Computed values

PBEsol gives antifluorite Mg₂Ge a cell volume (Z = 4) of 257.6 Å³.

r2SCAN predicts that In₂Al₃N₂Sb₃ in No. 160 has a cell volume (hexagonal axes) of 694.6 Å³, a number of formula units Z of 3 and a volume per atom of 23.15 Å³.

rVV10 gives PbBi2S4 in R-3m a cell volume (hexagonal axes, Z = 3) of 566.2 Å³.

PBE+D3(BJ) predicts that ordered MoSe₁.₅Te₀.₅ in No. 156 has a cell volume (12 atoms) of 249.1 Å³.

PBEsol predicts that MnGa₄ in No. 229 has a cell volume of 167.4 Å³ and a number of formula units Z of 2.

r2SCAN gives Ca₄Cd₃ZnHf₈O₂₄ in No. 26 a cell volume of 1000 Å³ and a number of formula units Z of 2.

PBEsol gives CdCl₃ in No. 5 a cell volume of 515.7 Å³ and a number of atoms in the cell of 16.

MACE-MPA-0 (machine-learned potential) gives BaLaPd₂P₂ in No. 12 a cell volume (Z = 2) of 275.2 Å³.

PBEsol predicts that In₆N₄PAs in No. 156 has a cell volume (Z = 1) of 225.0 Å³.

r²SCAN+rVV10 predicts that Sb₃O₇F in No. 65 has a cell volume of 260.0 Å³ and a number of formula units Z of 2.

r2SCAN gives PdNiInSb in No. 99 a cell volume of 72.32 Å³, a number of atoms in the cell of 4 and a volume per atom of 18.08 Å³.

r2SCAN gives Mo₃P₄ in No. 187 a cell volume of 106.4 Å³ and a number of formula units Z of 1.

r²SCAN+rVV10 gives C₁₁H₁₄BrKN₄O₂Pt in No. 12 a cell volume of 1438 Å³ and a number of formula units Z of 4.

BLYP predicts that Sr₂ZnPAs in No. 36 has a cell volume of 562.9 Å³, a number of formula units Z of 4 and a volume per atom of 28.15 Å³.

MACE-MPA-0 (machine-learned potential) gives ScTaO₄ in No. 119 a cell volume of 162.2 Å³ and a number of formula units Z of 2.

r2SCAN predicts that TlGa5(OH)6F12 in P-1 has a cell volume of 289.8 Å³ and a number of atoms in the cell of 30.